CoMnO2F2 in Cmmm, no. 65 by r2SCAN meta-GGA (remark: not the ground state) => total spin moment 6.50 μB/formula unit